Computed values

r²SCAN+SOC run on cubic TaNbWRu in F-43m, #216 (remark: doubtful) finished: N(E) within ~0.2 eV of EF = 0.386 states/eV per atom
DFT (r2SCAN) run on hexagonal Y4BiN3 in P6_3/mmc, #194 finished: worst-axis ρ0λ = 82.8 ×10⁻¹⁶ Ω m²
DFT (r2SCAN) run on Hf3Nb2Ir3 in P63/mcm finished: ΔHf = -0.8 eV/atom
r²SCAN+rVV10 run on monoclinic AgPuBr5 in C2/c, #15 finished: effective valence band density of states (300 K) = 5.3e+20 cm^-3, splitting between the top valence band and the next same-spin band = 0.00 eV, depth of the opposite-spin valence-band top below the VBM = 0.09 eV